DFT results

At the r2SCAN level, AgBSe2 (space group I-42d) shows a K of 78.1 GPa.
According to PBEsol, Mg2BiPO6 (space group Cmcm) has a formation energy of -2.4 eV per atom.
According to r2SCAN+rVV10, Rb3LaSc2Se6 (space group C2/m) has an average electron effective mass of 0.77 m_0.
According to r2SCAN, Mg2NbRh3 (space group P-3m1) has a bare intraband plasma frequency ħω_p of 2.51 eV, a minimum unscreened ħω_p over polarizations of 2.44 eV, a lowest plasmon excitation energy of 13.98 eV, a fraction of incident sunlight absorbed by an opaque specimen of 43 %, a daylight transmission at 10 nm thickness of 20 % and a spectral width of the hyperbolic regime of 0.00 eV.
At the r2SCAN+rVV10 level, H6Si2O (space group P212121) shows a computed minimum vertical gap between the valence and conduction bands of 5.82 eV.
According to r2SCAN, Al5O3N3 (space group Pmm2) has a nearest-neighbour bond length d(Al–O) of 1.69 Å and a nearest-neighbour bond length d(Al–N) of 1.87 Å.
According to r2SCAN+rVV10, La6TeSe3S2 (space group C2/m) has an average Bader charge of La of 1.53 e, an average Bader charge of Te of -1.43 e, an average Bader charge of Se of -1.51 e and an average Bader charge of S of -1.63 e.
According to r2SCAN, Sc3NiGa3Sn2 (space group P-62m) has a resistivity × MFP, worst axis of 21.2 ×10⁻¹⁶ Ω m².
According to SevenNet-l3i5 (machine-learned potential), Hf3Nb5Ru4 (space group I4/mmm) (-1% strain applied along the [001] axis) has a lowest zone-centre optic mode frequency (negative when imaginary) of -30.03 cm⁻¹.
At the r2SCAN+rVV10 level, palladium diselenide (space group R-3m) shows a formation energy of -0.3 eV per atom.
At the r2SCAN+U level, Na2NiOsO6 (space group P2_1/c) shows an average electron effective mass of 2.70 m_0.
At the HSE06 level, TaCu2Al (space group Fm-3m) shows a lowest zone-centre optic mode frequency (negative when imaginary) of 151.1 cm⁻¹.